First-principles data

Crystal; Space group; Functional; Result
tetragonal MgCuCsS2; I-4m2, tetragonal; r2SCAN; "volume of the unit cell 237.1 Å³; number of atoms in the cell 10"
rhombohedral InScF6; R-3, rhombohedral; r2SCAN; "unit cell volume (hexagonal axes, Z = 3) 367.8 Å³; volume per atom 15.32 Å³"